r²SCAN+U predicts that Cs3Ag2PuBr9 (space group P-3m1) has a site moments (Ag) of -0.14 μB and a site moments (Pu) of 4.57 μB.